| Crystal | Symmetry | Case | Theory | Result |
|---|---|---|---|---|
| MoV2CsO8 | P-1 | - | r²SCAN+U | antiferromagnetic transition temperature 22 K; T_MF 54 K; Curie–Weiss temperature -11 K; width of the magnon spectrum 39 meV; highest magnon speed 16 km/s |
| eta-Mn3N2 | I4/mmm | +3% biaxial strain in (001), no Poisson relaxation | HSE06 | magnetization M 0.00 μB per atom |
| Ni2BaGe2 | Cmcm | - | r2SCAN | plasma frequency 2.95 eV; rms electron group velocity at E_F 4.81 ×10⁵ m/s; product of electrical resistivity ρ and carrier mean free path λ 28.4 ×10⁻¹⁶ Ω m²; lowest Drude plasma frequency 2.65 eV; ω_p,max 3.26 eV; resistivity × MFP along the best axis 27.2 ×10⁻¹⁶ Ω m² |
| C10H13CuN3O6 | P-1 | - | r²SCAN+rVV10 shifted to the HSE06 gap | static refractive index n(0) 1.73; ε_inf 3.00; n at 589 nm 1.77; birefringence Δn at long wavelengths 0.407; refractive-index anisotropy at 589 nm 0.461; V-number 25 |
| AmPa2O6 | P-3m1 | - | r2SCAN | calculated E_g 0.00 eV |
| RbCsAu4P2 | I-4m2 | - | r2SCAN | m_h* (harmonic average over directions) 0.480 m_0; isotropic shear modulus μ (Hill approximation) 4.68 GPa; VRH Young's modulus 13.42 GPa; ν_VRH 0.434; longitudinal wave velocity of the polycrystalline aggregate 2.438 km/s |
| Bi3Mg | Imm2 | - | r²SCAN+rVV10 | ħω_p (intraband, unscreened) 6.04 eV; minimum unscreened ħω_p over polarizations 3.97 eV; lowest plasmon excitation energy 13.23 eV; quasi-static Q_LSPR (−ε_1/ε_2) at 633 nm 0.42; fraction of incident sunlight absorbed by an opaque specimen 29 %; visible transmittance T_vis at a film thickness of 10 nm 18 % |
| MoCa2O5 | C2 | at a temperature of 600 K | r2SCAN | phonon frequency below which 50% of the heat is carried for a grain size of 100 nm 76 1/cm; phonon frequency below which 90% of the heat is carried for a grain size of 100 nm 607 1/cm |